At the HSE level, Al on Ge's site in Cu2HgGeSe2S2 in C2 shows a transition level ε(0/-1) measured from the VBM of 0.02 eV and a transition level ε(0/-1) measured down from the CBM of 0.74 eV.
At the HSE level, a Te vacancy defect (VTe) in AlZn2AgTe4 in I-42m (remark: further charges may be stable) shows a transition level ε(+2/0) measured from the VBM of 0.61 eV, a transition level ε(+2/0) measured down from the CBM of 1.47 eV, a transition level ε(0/-2) measured from the VBM of 1.63 eV and a transition level ε(0/-2) measured down from the CBM of 0.44 eV.
According to r²SCAN+rVV10 with HSE06 band edges, interstitial Sn in antiperovskite Sr3SnO in Pm-3m (remark: further charges may be stable) has a transition level ε(-1/-2) measured from the VBM of 0.15 eV and a transition level ε(-1/-2) measured down from the CBM of 0.01 eV.
At the r²SCAN with HSE06 band edges level, Mn substituting for Ga (MnGa) in wurtzite GaP in P6_3mc shows a transition level ε(0/-1) measured from the VBM of 0.23 eV and a transition level ε(0/-1) measured down from the CBM of 1.94 eV. When GaP (F-43m) is measured, the defect level above the valence band is 400 meV (for Mn, acceptor, Ga site).
According to HSE, the Se–Sn complex (SeAs–SnGa) in cubic GaAs has a transition level ε(+2/0) measured from the VBM of 1.04 eV and a transition level ε(+2/0) measured down from the CBM of 0.31 eV.
According to r²SCAN with HSE06 band edges, F substituting for O (FO) in KZrHP2O8 in P2/c (site 4g at 0.25 0.29 0.21) has a transition level ε(+1/-1) measured from the VBM of 4.65 eV and a transition level ε(+1/-1) measured down from the CBM of 1.52 eV.
According to r²SCAN with HSE06 band edges, Sb on Te's site in Bi2Te2O5(TeO3)2 in P21/c (site 4e at 0.18 0.64 0.07) has a transition level ε(+1/-1) measured from the VBM of 1.72 eV and a transition level ε(+1/-1) measured down from the CBM of 2.34 eV.
According to r²SCAN with HSE06 band edges, Pr substituting for Sr (PrSr) in ZnSrPF in P4/nmm (remark: further charges may be stable; 4f levels left out) has a transition level ε(+1/0) measured from the VBM of 1.70 eV and a transition level ε(+1/0) measured down from the CBM of 0.02 eV.
At the r²SCAN with HSE06 band edges level, interstitial Ga in Sr3Ga2P4 in C2/c (remark: further charges may be stable) shows a transition level ε(+3/+1) measured from the VBM of 0.53 eV, a transition level ε(+3/+1) measured down from the CBM of 1.25 eV, a transition level ε(+1/0) measured from the VBM of 1.54 eV and a transition level ε(+1/0) measured down from the CBM of 0.23 eV.
At the r²SCAN level, the Cl–F complex (ClO–FO) in sapphire (Al2O3) shows a transition level ε(+2/0) measured from the VBM of 6.03 eV and a transition level ε(0/-2) measured from the VBM of 6.87 eV.
At the r²SCAN with HSE06 band edges level, Sn substituting for Bi (Sn_{Bi}) in VMgBiO5 in P2_1/c (remark: further charges may be stable) shows a transition level ε(+1/-1) measured from the VBM of 2.43 eV and a transition level ε(+1/-1) measured down from the CBM of 1.97 eV.
According to r²SCAN with HSE06 band edges, Al substituting for Hf (AlHf) in Hf2MgO5 in Cmcm (remark: further charges may be stable) has a transition level ε(+1/-1) measured from the VBM of 1.53 eV and a transition level ε(+1/-1) measured down from the CBM of 4.92 eV.
According to r²SCAN with HSE06 band edges, a Cu vacancy defect (VCu) in Al2Cu2TeSe3 in C2 has a transition level ε(0/-1) measured from the VBM of 0.08 eV and a transition level ε(0/-1) measured down from the CBM of 2.01 eV.
According to HSE, Li on Cd's site in Rb2CdCl4 in I4/mmm (remark: further charges may be stable) has a transition level ε(0/-1) measured from the VBM of 0.81 eV and a transition level ε(0/-1) measured down from the CBM of 3.77 eV.
At the r²SCAN+rVV10 with HSE06 band edges level, a Te self-interstitial (Te_{i}) in wurtzite CdTe in P6_3mc shows a transition level ε(+1/0) measured from the VBM of 0.37 eV and a transition level ε(+1/0) measured down from the CBM of 1.24 eV.
At the HSE level, antisite Cd on the Te sublattice (CdTe) in CdMgTe2 in R3m (site 3a at 0 0 0.88) shows a transition level ε(+2/+1) measured from the VBM of 1.16 eV, a transition level ε(+2/+1) measured down from the CBM of 1.06 eV, a transition level ε(+1/0) measured from the VBM of 1.22 eV, a transition level ε(+1/0) measured down from the CBM of 1.00 eV, a transition level ε(0/-1) measured from the VBM of 2.05 eV and a transition level ε(0/-1) measured down from the CBM of 0.17 eV.